When Mg₂ZnS₃ [#9] is calculated with DFT (r2SCAN), the phonon free energy Fph(50 K) is 44 meV per atom, the phonon free energy Fph(100 K) is 41 meV per atom, the phonon free energy Fph(200 K) is 28 meV per atom, the phonon free energy Fph(298 K) is 5 meV per atom, the phonon free energy Fph(600 K) is -106 meV per atom and the phonon free energy Fph(1000 K) is -312 meV per atom. When CsClO₃ [#160] is calculated with DFT (r2SCAN), the phonon free energy Fph(50 K) is 64 meV per atom, the phonon free energy Fph(100 K) is 59 meV per atom, the phonon free energy Fph(200 K) is 39 meV per atom, the phonon free energy Fph(298 K) is 11 meV per atom, the phonon free energy Fph(600 K) is -111 meV per atom and the phonon free energy Fph(1000 K) is -326 meV per atom.